Calculated properties

With r2SCAN+rVV10, we obtain for MgH₄S₂I₂ (space group Cmm2) an RMS atomic displacement (Mg, a axis, 298 K) of 0.160 angstrom, a root mean square displacement (RMSD) of Mg along the crystallographic b axis at 298 K of 0.160 angstrom, an rms displacement of Mg along c at 298 K of 0.140 angstrom, an RMS atomic displacement (H, a axis, 298 K) of 0.268 angstrom, a root mean square displacement (RMSD) of H along the crystallographic b axis at 298 K of 0.291 angstrom and an rms displacement of H along c at 298 K of 0.313 angstrom.
Calculations on MgF₂ (magnesium difluoride) (space group I4₁/amd) with r2SCAN meta-GGA yield an rms displacement of Mg along c at 298 K of 0.084 angstrom, a square root of the mean-square displacement (MSD) of Mg along an axis normal to c at 298 K of 0.081 angstrom, an rms displacement of F along c at 298 K of 0.094 angstrom and a square root of the mean-square displacement (MSD) of F along an axis normal to c at 298 K of 0.105 angstrom.
With r2SCAN meta-GGA, we obtain for La2CuTiS5 (space group Cmc21) an RMS atomic displacement (Ti, a axis, 298 K) of 0.089 angstrom, a root mean square displacement (RMSD) of Ti along the crystallographic b axis at 298 K of 0.082 angstrom, an rms displacement of Ti along c at 298 K of 0.085 angstrom, an RMS atomic displacement (S, a axis, 298 K) of 0.083 angstrom, a root mean square displacement (RMSD) of S along the crystallographic b axis at 298 K of 0.084 angstrom and an rms displacement of S along c at 298 K of 0.089 angstrom.
Calculations on Ba3Cu2Zn2As4 (space group P-3m1) with r2SCAN+rVV10 yield an rms displacement of As along c at 298 K of 0.097 angstrom and a square root of the mean-square displacement (MSD) of As along an axis normal to c at 298 K of 0.086 angstrom.
With r2SCAN+U, we obtain for weberite-type Ba₂U₂O₇ an RMS atomic displacement (Ba, a axis, 298 K) of 0.088 angstrom, a root mean square displacement (RMSD) of Ba along the crystallographic b axis at 298 K of 0.105 angstrom, an rms displacement of Ba along c at 298 K of 0.120 angstrom, an RMS atomic displacement (U, a axis, 298 K) of 0.060 angstrom, a root mean square displacement (RMSD) of U along the crystallographic b axis at 298 K of 0.062 angstrom and an rms displacement of U along c at 298 K of 0.064 angstrom.
Calculations on Sr₂CuO₂Br₂ (space group I4/mmm) with r2SCAN+rVV10 yield an rms displacement of Sr along c at 298 K of 0.104 angstrom, a square root of the mean-square displacement (MSD) of Sr along an axis normal to c at 298 K of 0.080 angstrom, an rms displacement of Cu along c at 298 K of 0.100 angstrom, a square root of the mean-square displacement (MSD) of Cu along an axis normal to c at 298 K of 0.065 angstrom, an rms displacement of O along c at 298 K of 0.112 angstrom and a square root of the mean-square displacement (MSD) of O along an axis normal to c at 298 K of 0.078 angstrom.
Calculations on triple perovskite barium nickel niobate with r2SCAN+U yield an rms displacement of Ba along c at 298 K of 0.076 angstrom, a square root of the mean-square displacement (MSD) of Ba along an axis normal to c at 298 K of 0.076 angstrom, an rms displacement of Ni along c at 298 K of 0.067 angstrom, a square root of the mean-square displacement (MSD) of Ni along an axis normal to c at 298 K of 0.066 angstrom, an rms displacement of Nb along c at 298 K of 0.054 angstrom and a square root of the mean-square displacement (MSD) of Nb along an axis normal to c at 298 K of 0.057 angstrom.
With r2SCAN meta-GGA, we obtain for Cu₂MgO₄ (space group I4₁/a) an rms displacement of Cu along c at 298 K of 0.058 angstrom, a square root of the mean-square displacement (MSD) of Cu along an axis normal to c at 298 K of 0.065 angstrom, an rms displacement of Mg along c at 298 K of 0.119 angstrom, a square root of the mean-square displacement (MSD) of Mg along an axis normal to c at 298 K of 0.082 angstrom, an rms displacement of O along c at 298 K of 0.071 angstrom and a square root of the mean-square displacement (MSD) of O along an axis normal to c at 298 K of 0.079 angstrom.